Calculated properties

Tl4Mg3SnF12 (Im-3m); r2SCAN meta-GGA; average Bader volume per Tl atom: 25.6 Å³; average Bader volume per Mg atom: 4.7 Å³; average Bader volume per Sn atom: 16.5 Å³; average Bader volume per F atom: 14.1 Å³
NaLiB2N2H10 (P-1); r2SCAN meta-GGA; average Bader volume per Na atom: 9.4 Å³; average Bader volume per Li atom: 3.3 Å³; average Bader volume per B atom: 2.9 Å³; average Bader volume per N atom: 16.5 Å³; average Bader volume per H atom: 8.6 Å³
BaIrSi (P4/nmm); r²SCAN+rVV10; average Bader volume per Ba atom: 38.9 Å³; average Bader volume per Ir atom: 22.6 Å³; average Bader volume per Si atom: 21.3 Å³
AsP3 (Cm); r²SCAN+rVV10; average Bader volume per As atom: 23.1 Å³; average Bader volume per P atom: 22.5 Å³
Hf3Zr3RhBi2 (P-62m); r2SCAN meta-GGA; average Bader volume per Hf atom: 18.3 Å³; average Bader volume per Zr atom: 18.4 Å³; average Bader volume per Rh atom: 26.3 Å³; average Bader volume per Bi atom: 31.6 Å³
Rb4CaZn3F12 (Im-3m); r2SCAN meta-GGA; average Bader volume per Rb atom: 22.6 Å³; average Bader volume per Ca atom: 10.9 Å³; average Bader volume per Zn atom: 8.6 Å³; average Bader volume per F atom: 13.9 Å³
Pr2Pd2O5 (P42/m); r2SCAN meta-GGA; average Bader volume per Pr atom: 16.4 Å³; average Bader volume per Pd atom: 16.0 Å³; average Bader volume per O atom: 11.9 Å³
CsRb2AgF6 (P21/c); r2SCAN meta-GGA; average Bader volume per Cs atom: 35.3 Å³; average Bader volume per Rb atom: 26.9 Å³; average Bader volume per Ag atom: 12.7 Å³; average Bader volume per F atom: 17.3 Å³